Simulation summary

crystal, symmetry, theory, calculated E_gap [eV]
rhombohedral tantalum(IV) sulfide, R-3m, r²SCAN+rVV10, 0.0